1. monoclinic IrPd<sub>3</sub>Ni [#8]: PBEsol conventional cell volume (Z = 2) 136.4 Å³
2. trigonal CrMoCN [#156]: PBE (remark: doubtful) conventional cell volume (Z = 1) 37.14 Å³
3. orthorhombic Na<sub>2</sub>WO<sub>4</sub> [#70]: r2SCAN conventional cell volume 845.6 Å³, number of atoms in the cell 56
4. orthorhombic Cu<sub>2</sub>HgSiS<sub>2</sub>Te<sub>2</sub> [#42]: PBEsol conventional cell volume (Z = 4) 735.5 Å³
5. hexagonal ZnTe [#194]: SevenNet-0 (machine-learned potential) conventional cell volume (Z = 2) 98.18 Å³, volume per atom 24.54 Å³
6. RuCo2IrSi8 [Pmmm]: MACE-MPA-0 (machine-learned potential) conventional cell volume 169.0 Å³, number of atoms in the cell 12, volume per atom 14.08 Å³
7. rhombohedral Nb<sub>2</sub>Ge<sub>3</sub>C<sub>5</sub> [#160]: PBEsol conventional cell volume (hexagonal axes) 385.9 Å³, number of atoms in the cell 30, volume per atom 12.87 Å³
8. hexagonal LuPtIn [#189]: r2SCAN conventional cell volume (9 atoms) 187.6 Å³
9. orthorhombic SrMg<sub>2</sub>O<sub>3</sub> [#71]: LDA conventional cell volume (Z = 2) 141.0 Å³, volume per atom 11.75 Å³
10. tetragonal Ga<sub>4</sub>AsP<sub>2</sub>Sb [#82]: r2SCAN conventional cell volume 364.5 Å³, number of formula units Z 2
11. orthorhombic HfNiSi<sub>2</sub> [#31]: WC conventional cell volume 111.1 Å³, number of atoms in the cell 8, volume per atom 13.89 Å³
12. monoclinic Cd<sub>2</sub>Si<sub>2</sub>P<sub>3</sub>Sb [#5]: r²SCAN+rVV10 conventional cell volume 368.1 Å³, number of atoms in the cell 16
13. tetragonal Zn<sub>2</sub>SSe [#115]: SCAN conventional cell volume 83.62 Å³, number of formula units Z 1
14. rhombohedral Li<sub>3</sub>Sc<sub>3</sub>Te<sub>2</sub>O<sub>12</sub> [#146]: r²SCAN+rVV10 conventional cell volume (hexagonal axes) 649.8 Å³, number of atoms in the cell 60
15. orthorhombic Cs<sub>2</sub>Cu<sub>2</sub>HfTe<sub>4</sub> [#21]: HSE06 conventional cell volume 623.8 Å³, number of atoms in the cell 18
16. Ruddlesden–Popper Sr<sub>3</sub>V<sub>2</sub>O<sub>7</sub> [#139]: CHGNet 0.3.0 (machine-learned potential) conventional cell volume 312.3 Å³, number of formula units Z 2, volume per atom 13.01 Å³
17. hexagonal BaPd<sub>3</sub>Ni<sub>2</sub> [#191]: r2SCAN conventional cell volume (Z = 1) 105.4 Å³, volume per atom 17.57 Å³
18. orthorhombic La<sub>2</sub>Cu<sub>3</sub>Zn<sub>2</sub> [#63]: r2SCAN conventional cell volume 554.7 Å³, number of formula units Z 4
19. orthorhombic CaZn<sub>6</sub>O<sub>7</sub> [#44]: LDA conventional cell volume (28 atoms) 332.9 Å³
20. Ba2MgUO6 [Fm-3m]: r2SCAN conventional cell volume (Z = 4) 590.8 Å³, volume per atom 14.77 Å³
21. orthorhombic CsFe<sub>2</sub>In<sub>9</sub> [#65]: PBE conventional cell volume (24 atoms) 612.0 Å³
22. La2Ni3Pd4 [Fmmm]: PBEsol conventional cell volume (Z = 4) 594.7 Å³, volume per atom 16.52 Å³
23. tetragonal Ag<sub>2</sub>HgSnS<sub>4</sub> [#121]: MS0 conventional cell volume 396.9 Å³, number of formula units Z 2
24. Si3GeSn2 [Imm2]: PET-OMAD-S (machine-learned potential) conventional cell volume (Z = 2) 296.8 Å³, volume per atom 24.73 Å³